DFT results

[DFT-r2SCAN] tetragonal BiInTaO6 in P42nm, tetragonal: real part of the dielectric function at 633 nm = 6.0, imaginary permittivity ε″ at 633 nm = 3.0
[DFT-r2SCAN] monoclinic Ta8WMo2 in C2/m, monoclinic: real part of the dielectric function at 633 nm = -0.08, imaginary permittivity ε″ at 633 nm = 19
[DFT-r2SCAN] BaSi in Cmcm: real part of the dielectric function at 633 nm = 12, imaginary permittivity ε″ at 633 nm = 9.1